Calculated properties

According to r2SCAN, AsLi₂Na (Imm2) has a formation energy of -0.68 eV/atom.

At the r2SCAN+U level, Li₄Ni₃O₉Ti₂ (C2/m) shows a formation energy of -2.31 eV/atom.

At the PET-OMAD-S (machine-learned potential) level, In2NAs (R3m) shows a formation energy of 0.12 eV/atom.

According to PBE, tetragonal AuCsI₃ (I4/mmm) has a formation energy of -0.73 eV/atom.

At the r2SCAN level, AsGaK (P4/nmm) shows a formation energy of -0.43 eV/atom.

According to BLYP, AlLu₂O₆Sc (R3) (remark: doubtful: it includes the strain energy of another functional's geometry) has a formation energy of -3.55 eV/atom.

According to LDA, a nanosheet of ordered In₀.₅Ga₀.₅S₀.₅Se₀.₅ (R3m) (1 monolayer) has a formation energy of -0.53 eV/atom.

According to r2SCAN, BeIn₂Pd₆ (P-62m) has a formation energy of -0.49 eV/atom.

According to r2SCAN+rVV10, KSnCl3 (Pnma) has a formation energy of -1.67 eV/atom.

At the r2SCAN+rVV10 level, Ag₂PSe₄Tl (I-42m) shows a formation energy of -0.23 eV/atom.

According to PBE, N₂TaV (P-6m2) has a formation energy of -1.22 eV/atom.

At the PBE level, Al₂Gd (P6₃/mmc) shows a formation energy of -0.51 eV/atom.